Computed values

When ScCuCs2Cl6 in Fm-3m, no. 225 is calculated with r2SCAN+rVV10, the density of states effective mass for electrons is 20 mₑ, the effective density of states at the conduction band edge at room temperature is 2.3e+21 cm⁻³, the energy separation between the two lowest conduction bands is 0.00 eV, the effective mass of a hole (m*h) is 2.6 mₑ, the valence-band density-of-states effective mass is 14 mₑ and the valence band effective density of states Nv at room temperature is 1.3e+21 cm⁻³.

We ran r2SCAN + spin-orbit coupling on VCuCs2Cl6 in P-3m1, no. 164 and found that its spin-only magnetisation is 0.09 T.

We ran r2SCAN+U on PaMn3O6 in P1, no. 1 and found that its hole eff. mass (20° from [10−1]) is 3.2 mₑ, its mh* (23° from b) is 9.9 mₑ and its hole effective mass at 24° from the normal to the bc plane is 22 mₑ.

We ran r2SCAN with HSE06 band edges on the point defect C(P) in Cd2Si2AsP3 in C2, no. 5 (2b (0 0.29 0.5), allowed μi giving the lowest defect E_form) and found that its energy of defect formation with the Fermi level at the gap centre is 1.89 eV.

When NbK2Si6O15 in P-1, no. 2 is calculated with r²SCAN, the on-site magnetic moment m_Nb is 0.48 μB.

When FeLiSi4O10 in P2/c, no. 13 is calculated with r2SCAN+U, the calculated lowest direct bandgap is 3.75 eV.

We ran r²SCAN on Li5Rh3O8 in P-1 and found that its valence band edge splitting ΔEv between spin channels is 0.12 eV and its energy of the other spin channel's band edge above the conduction band minimum is 2.03 eV.

When dinickel silicide in Pnma, no. 62 is calculated with r²SCAN, the Ni 3d orbital occupancy per atom is 8.9, the mean energy of the filled nickel 3d states measured from the Fermi level is -2.56 eV, the Si 3p orbital occupancy per atom is 3.1 and the mean energy of the filled silicon 3p states measured from the Fermi level is -5.16 eV.

When Al2Mg2SrN4 in Cm, no. 8 is calculated with r²SCAN (remark: signs depend on the cell's orientation), the piezoelectric constant d31 is -3.9 pC/N, the piezoelectric constant d32 is -0.2 pC/N, the piezoelectric constant d33 is 4.0 pC/N and the piezoelectric constant d35 is -1.5 pC/N.

We ran r²SCAN on SrScAg2 in P4/mmm and found that its hyperbolic window width is 0.00 eV and its average interband contribution to Im(ε) in the 800–2500 nm range is 22.

When N migration by the vacancy mechanism in MgO (rock-salt, on O's site, paired with a vacancy of O, charge +1) is calculated with CCSD(T) embedded in RPA+ (remark: this method missed its lab check), the 3D migration barrier is 2.50 eV.

We ran r²SCAN on ScDyO2Se in P21/m, no. 11 and found that its volume is 17.1 Å3/atom.

When the interface of In0.4375Al0.5625As with In0.625Al0.375As0.5625P0.4375 on InP(001) is calculated with HSE06 + spin-orbit coupling, the conduction band offset Ec(second layer) − Ec(first layer) is -0.067 eV, the valence band offset Ev(first layer) − Ev(second layer) is 0.049 eV, the calculated Eg(first layer) is 1.528 eV and the calculated Eg(second layer) is 1.510 eV.

When KNiAl2(PO4)3·2H2O in C2/c, no. 15 is calculated with r2SCAN+U, the per-axis rms displacement of K atoms from equilibrium at 0 K is 0.078 Å, the per-axis rms displacement of Ni atoms from equilibrium at 0 K is 0.042 Å, the per-axis rms displacement of Al atoms from equilibrium at 0 K is 0.043 Å, the per-axis rms displacement of H atoms from equilibrium at 0 K is 0.139 Å, the per-axis rms displacement of P atoms from equilibrium at 0 K is 0.040 Å and the per-axis rms displacement of O atoms from equilibrium at 0 K is 0.060 Å.

We ran r²SCAN on PuLi2O4 in Pnma, no. 62 and found that its density of states effective mass for electrons is 4.9 mₑ, its effective density of states at the conduction band edge at room temperature is 2.7e+20 cm⁻³, its E(next same-spin CB) − E(lowest CB) is 0.00 eV, its separation between the spin-up and spin-down conduction band minima is 0.96 eV, its effective mass of a hole (m*h) is 3.8 mₑ and its valence-band density-of-states effective mass is 4.2 mₑ.

When PdCaSi2 in Immm, no. 71 is calculated with r²SCAN, the imaginary dielectric function ε2 (interband only) at 3 eV is 11 and the imaginary dielectric function ε2 (interband only) at 5 eV is 7.8.